First-principles data

At the PBEsol level, ordered In₀.₂₅Ga₀.₇₅P (R3m) shows a lowest zone-center optical phonon frequency (negative if imaginary) of 50.96 cm-1, a mean κ_lat (T = 300 K) of 38.74 W/m·K, a κ_L perpendicular to c at 300 K of 43.24 W/m·K, a κ_L along the c axis at 300 K of 29.75 W/m·K and an average κ_L at 300 K (isotopically pure) of 40.69 W/m·K.

At the r2SCAN+U level, quadruple perovskite PrMn₇O₁₂ (C2/m) shows a L* value of 40, a CIELAB a* of -1, a CIE 1976 b* coordinate of -4 and a C*_ab of 4.

According to r2SCAN, PdRh₂Se₄ (C2/m) has an average Bader charge of Pd of 0.26 e, an average Bader charge of Rh of 0.31 e and an average Bader charge of Se of -0.22 e.

According to r2SCAN with spin–orbit coupling, p-type carriers in BaP₈ (P1̄) (remark: The undoped crystal's own electrons and holes change the coefficient by 10 μV/K or more up to 10¹⁸ per cm³ at 900 K, and the second set's often at heavier doping and lower temperature too. Those values hang on the gap, and on giving electrons and holes the same relaxation time. r2SCAN usually makes a gap too narrow. HSE06 gives these bands a gap of 1.44 eV) has a Seebeck coefficient α for a doping density of 1e+18/cm³ at 600 K of 637 μV/K, a Seebeck coefficient α for a doping density of 1e+19/cm³ at 600 K of 439 μV/K and a Seebeck coefficient α for a doping density of 1e+20/cm³ at 600 K of 243 μV/K.

At the r2SCAN level, Cu₄AlS₄ (I4̄2m) shows an average volume per atom of 17.0 A^3/atom.

At the r2SCAN level, EuAcAl₃O₇ (P2₁) shows a shortest Al–O distance of 1.73 angstrom, a shortest Eu–O distance of 2.48 angstrom and a shortest Ac–O distance of 2.52 angstrom.

At the r2SCAN+rVV10 level, RhCu (Amm2) shows an E_f of 0.09 eV atom⁻¹.

At the r2SCAN+rVV10 level, C13H16BNO2 (C2/c) shows an energy above the ground-state hull of 209 meV atom⁻¹, an atomization energy per atom of 4.88 eV atom⁻¹ and a crystallographic density D_x of 1.23 g cm⁻³.

According to r2SCAN, Li₃Mg₂TaO₆ (C2/m) has a net spin moment of 0.00 μB per atom.

According to r2SCAN, Sc₂Zr₅O₁₃ (R3) has a K_0 of 211 GPa.

At the r2SCAN+rVV10 with HSE06 band edges level, P-4m2 Si3Ge(110) [diamond structure (100)] on C2/m AlNbO4(001) shows a valence band offset of the film with respect to the substrate of 4.55 eV and a conduction band offset of the film with respect to the substrate of 0.259 eV.

At the r2SCAN+rVV10 level, F4̄3m AlAs(110) on P6₃mc ZnS(101̄0) [4H polytype] shows an interfacial work of separation of 0.557 J/m^2, a minimum distance across the interface d_min of 2.34 angstrom and an interface dipole of -0.398 eV.

At the r2SCAN+rVV10 level, RbKGeI₄ (I4mm) shows a m_e* (DOS) of 0.80 mₑ, a 300 K effective density of conduction-band states N_C of 1.8e+19 per cm³, an energy separation between the two lowest conduction bands of 0.00 eV, a valence-band hole effective mass of 0.12 mₑ, a hole density-of-states effective mass of 0.49 mₑ and a 300 K effective density of valence-band states N_V of 8.6e+18 per cm³.

At the r2SCAN+U level, Li₅CoFe₂O₈ (C2) shows a crystallographic density D_x of 4.07 g cm⁻³.

According to r2SCAN+rVV10, Pb4SeS3 (Cmmm) has a V_zz(Se) of -0.94 ×10²¹ V/m² and a (V_xx − V_yy)/V_zz at the Se site of 1.

According to r2SCAN, SrPd₄Te₂ (P4₂/mnm) has a DOS at E_F with SOC of 0.50 per eV per atom.

At the r2SCAN level, PbAl2O4 (Ama2) (remark: signs depend on the cell's orientation) shows a Pockels coefficient r51 of -3.13 pm/V, a Pockels coefficient r42 of 1.33 pm/V, a Pockels coefficient r13 of -1.25 pm/V, a Pockels coefficient r23 of -0.69 pm/V and a Pockels coefficient r33 of 0.05 pm/V.

According to HSE06 with spin–orbit coupling, p-type carriers in strontium hydride (P6₃/mmc) has a Seebeck coefficient α for a doping density of 1e+18/cm³ at 900 K of 548 μV/K, a Seebeck coefficient α for a doping density of 1e+19/cm³ at 900 K of 351 μV/K and a Seebeck coefficient α for a doping density of 1e+20/cm³ at 900 K of 163 μV/K.

At the r2SCAN+U level, VSb₂F₈ (C2/c) shows an average volume per atom of 18.0 A^3/atom.

According to r2SCAN, La₃Sc₅O₁₂ (Ia3̄d) has a computed band gap of 4.17 eV.

At the r2SCAN level, Ti3Nb3Ir2 (R32) shows an interband part of Im ε(ω) at a photon energy of 3 eV of 15 and an interband part of Im ε(ω) at a photon energy of 5 eV of 13.

At the r2SCAN+rVV10 level, Fm3̄m ScAs(100) on P6₄22 TaSi₂(101̄1) shows an interfacial work of separation of 1.71 J/m^2, a minimum distance across the interface d_min of 2.43 angstrom and a work function difference (film minus the substrate) of -0.30 eV.

Experimentally, Mg3V2O8 (Cmce) has an optical gap of 3.85 eV (fundamental absorption boundary, optical absorption). At the r2SCAN with spin–orbit coupling level, Mg3V2O8 (Cmce) shows a r2SCAN+SOC band gap of 3.72 eV.

At the r2SCAN+U level, Co(VO)2(PO4)2·4H2O (P-1) shows a H rms displacement from equilibrium along a, ⟨u_a²⟩^(1/2), at 298 K of 0.185 angstrom, a u_rms(H) along b at 298 K of 0.185 angstrom, an rms vibrational amplitude of hydrogen in the c direction at 298 K of 0.173 angstrom, a P rms displacement from equilibrium along a, ⟨u_a²⟩^(1/2), at 298 K of 0.067 angstrom, a u_rms(P) along b at 298 K of 0.068 angstrom and an rms vibrational amplitude of phosphorus in the c direction at 298 K of 0.086 angstrom.